Calculated properties

1. Ni4Pd5Ag [P4/mmm]: r²SCAN unscreened Drude ħω_p 6.07 eV, minimum unscreened plasma energy over polarizations 5.32 eV, localized surface plasmon resonance quality factor −ε1/ε2 at 633 nm 0.77, opaque-surface solar absorptance α_sol 28 %, daylight transmittance of a 10 nm film 25 %, width of the hyperbolic region 0.00 eV
2. CaCu2Si2 [I4/mmm]: r²SCAN unscreened Drude ħω_p 5.95 eV, minimum unscreened plasma energy over polarizations 5.59 eV, first (lowest) plasmon energy 15.10 eV, localized surface plasmon resonance quality factor −ε1/ε2 at 633 nm 0.22, opaque-surface solar absorptance α_sol 43 %, daylight transmittance of a 10 nm film 47 %
3. Sc3GaCN [P-3m1]: r²SCAN unscreened Drude ħω_p 3.48 eV, minimum unscreened plasma energy over polarizations 0.54 eV, first (lowest) plasmon energy 13.21 eV, localized surface plasmon resonance quality factor −ε1/ε2 at 633 nm 0.02, opaque-surface solar absorptance α_sol 49 %, daylight transmittance of a 10 nm film 39 %
4. Sr5Au4Ge [P4/mmm]: r²SCAN unscreened Drude ħω_p 4.62 eV, minimum unscreened plasma energy over polarizations 3.09 eV, first (lowest) plasmon energy 10.92 eV, localized surface plasmon resonance quality factor −ε1/ε2 at 633 nm 0.95, opaque-surface solar absorptance α_sol 37 %, daylight transmittance of a 10 nm film 59 %
5. ScNi4P3 [P4/mmm]: r²SCAN unscreened Drude ħω_p 4.94 eV, minimum unscreened plasma energy over polarizations 4.75 eV, first (lowest) plasmon energy 20.55 eV, opaque-surface solar absorptance α_sol 46 %, daylight transmittance of a 10 nm film 30 %, width of the hyperbolic region 0.00 eV
6. Nb2PtSn [P4/mmm]: r²SCAN unscreened Drude ħω_p 5.03 eV, minimum unscreened plasma energy over polarizations 3.58 eV, first (lowest) plasmon energy 20.43 eV, localized surface plasmon resonance quality factor −ε1/ε2 at 633 nm 0.22, opaque-surface solar absorptance α_sol 38 %, daylight transmittance of a 10 nm film 27 %
7. ScZr3Sb2 [I4mm]: r²SCAN unscreened Drude ħω_p 3.50 eV, minimum unscreened plasma energy over polarizations 2.51 eV, first (lowest) plasmon energy 16.88 eV, localized surface plasmon resonance quality factor −ε1/ε2 at 633 nm 0.14, opaque-surface solar absorptance α_sol 46 %, daylight transmittance of a 10 nm film 33 %
8. LaPd5Si2 [Immm]: r²SCAN unscreened Drude ħω_p 3.61 eV, minimum unscreened plasma energy over polarizations 3.00 eV, first (lowest) plasmon energy 14.69 eV, localized surface plasmon resonance quality factor −ε1/ε2 at 633 nm 0.24, opaque-surface solar absorptance α_sol 40 %, daylight transmittance of a 10 nm film 28 %
9. Sc2AuZn2 [I4mm]: r²SCAN unscreened Drude ħω_p 2.84 eV, minimum unscreened plasma energy over polarizations 1.59 eV, first (lowest) plasmon energy 12.50 eV, localized surface plasmon resonance quality factor −ε1/ε2 at 633 nm 0.15, opaque-surface solar absorptance α_sol 43 %, daylight transmittance of a 10 nm film 21 %
10. Ti4InBi [Cmmm]: r²SCAN unscreened Drude ħω_p 2.52 eV, minimum unscreened plasma energy over polarizations 2.40 eV, first (lowest) plasmon energy 16.56 eV, opaque-surface solar absorptance α_sol 45 %, daylight transmittance of a 10 nm film 23 %, width of the hyperbolic region 0.00 eV
11. Ni2MnIn [Fm-3m]: r²SCAN unscreened Drude ħω_p 6.76 eV, first (lowest) plasmon energy 13.73 eV, localized surface plasmon resonance quality factor −ε1/ε2 at 633 nm 0.18, opaque-surface solar absorptance α_sol 40 %, daylight transmittance of a 10 nm film 36 %, average imaginary part of the interband relative permittivity (800–2500 nm) 9.2
12. NbPt6Cu5 [Cmmm]: r²SCAN unscreened Drude ħω_p 4.71 eV, minimum unscreened plasma energy over polarizations 4.51 eV, localized surface plasmon resonance quality factor −ε1/ε2 at 633 nm 0.06, opaque-surface solar absorptance α_sol 35 %, daylight transmittance of a 10 nm film 15 %, width of the hyperbolic region 0.00 eV
13. RhCuAuZn [Pmmm]: r²SCAN unscreened Drude ħω_p 5.35 eV, minimum unscreened plasma energy over polarizations 5.09 eV, localized surface plasmon resonance quality factor −ε1/ε2 at 633 nm 0.18, opaque-surface solar absorptance α_sol 40 %, daylight transmittance of a 10 nm film 26 %, width of the hyperbolic region 0.00 eV
14. Ba2InO4 [I4/mmm]: r²SCAN unscreened Drude ħω_p 1.56 eV, minimum unscreened plasma energy over polarizations 0.88 eV, first (lowest) plasmon energy 1.65 eV, photon-energy span of the clear window above the plasmon 0.00 eV, localized surface plasmon resonance quality factor −ε1/ε2 at 633 nm 0.35, opaque-surface solar absorptance α_sol 74 %
15. Sc6Mg5Ag [Cmmm]: r²SCAN unscreened Drude ħω_p 3.14 eV, minimum unscreened plasma energy over polarizations 2.77 eV, first (lowest) plasmon energy 11.69 eV, localized surface plasmon resonance quality factor −ε1/ε2 at 633 nm 0.24, opaque-surface solar absorptance α_sol 42 %, daylight transmittance of a 10 nm film 30 %
16. Y2HfSi2 [P4/mbm]: r²SCAN unscreened Drude ħω_p 2.80 eV, minimum unscreened plasma energy over polarizations 2.43 eV, first (lowest) plasmon energy 15.53 eV, opaque-surface solar absorptance α_sol 53 %, daylight transmittance of a 10 nm film 28 %, width of the hyperbolic region 0.00 eV
17. Sr2CaNi7B2 [R-3m]: r²SCAN unscreened Drude ħω_p 2.11 eV, minimum unscreened plasma energy over polarizations 1.68 eV, first (lowest) plasmon energy 9.69 eV, localized surface plasmon resonance quality factor −ε1/ε2 at 633 nm 0.25, opaque-surface solar absorptance α_sol 42 %, daylight transmittance of a 10 nm film 31 %
18. BaLaPt10 [Pmmm]: r²SCAN unscreened Drude ħω_p 4.66 eV, minimum unscreened plasma energy over polarizations 4.04 eV, localized surface plasmon resonance quality factor −ε1/ε2 at 633 nm 0.22, opaque-surface solar absorptance α_sol 35 %, daylight transmittance of a 10 nm film 19 %, width of the hyperbolic region 0.00 eV
19. Sr2CoZnN [P4/mmm]: r²SCAN unscreened Drude ħω_p 3.03 eV, minimum unscreened plasma energy over polarizations 2.93 eV, opaque-surface solar absorptance α_sol 48 %, daylight transmittance of a 10 nm film 42 %, width of the hyperbolic region 0.00 eV
20. Y2NiAu3Ga4 [P-4m2]: r²SCAN unscreened Drude ħω_p 5.27 eV, minimum unscreened plasma energy over polarizations 4.90 eV, first (lowest) plasmon energy 13.70 eV, localized surface plasmon resonance quality factor −ε1/ε2 at 633 nm 0.33, opaque-surface solar absorptance α_sol 37 %, daylight transmittance of a 10 nm film 30 %
21. TiZnAl6 [P4/mmm]: r²SCAN unscreened Drude ħω_p 4.72 eV, minimum unscreened plasma energy over polarizations 4.53 eV, first (lowest) plasmon energy 16.14 eV, localized surface plasmon resonance quality factor −ε1/ε2 at 633 nm 0.26, opaque-surface solar absorptance α_sol 29 %, daylight transmittance of a 10 nm film 9 %
22. NiPt3Al2 [Cmmm]: r²SCAN unscreened Drude ħω_p 4.27 eV, minimum unscreened plasma energy over polarizations 3.33 eV, first (lowest) plasmon energy 19.67 eV, opaque-surface solar absorptance α_sol 40 %, daylight transmittance of a 10 nm film 17 %, width of the hyperbolic region 0.00 eV
23. Mg3ZnSn2 [Ibam]: r²SCAN unscreened Drude ħω_p 4.35 eV, minimum unscreened plasma energy over polarizations 3.58 eV, first (lowest) plasmon energy 12.70 eV, opaque-surface solar absorptance α_sol 41 %, daylight transmittance of a 10 nm film 6 %, width of the hyperbolic region 0.00 eV
24. CoRu3 [P-6m2]: r²SCAN unscreened Drude ħω_p 7.14 eV, minimum unscreened plasma energy over polarizations 6.71 eV, first (lowest) plasmon energy 10.61 eV, localized surface plasmon resonance quality factor −ε1/ε2 at 633 nm 0.16, opaque-surface solar absorptance α_sol 28 %, daylight transmittance of a 10 nm film 6 %